When MoSi glass (atomic ratio Mo:Si = 50:50) is calculated with DFT-r2SCAN (remark: a learned potential made the glass; this method failed its lab check), the total thermal conductivity (300 K) is 3.91 W/(m K), the electronic thermal conductivity κe at T = 300 K is 3.25 W/(m K) and the vibrational thermal conductivity at 300 K is 0.65 W/(m K). When amorphous Zr65Au13Ni12Si10 is calculated with DFT-r2SCAN (remark: a learned potential made the glass; this method failed its lab check), the total thermal conductivity (300 K) is 4.53 W/(m K), the electronic thermal conductivity κe at T = 300 K is 4.06 W/(m K) and the vibrational thermal conductivity at 300 K is 0.47 W/(m K).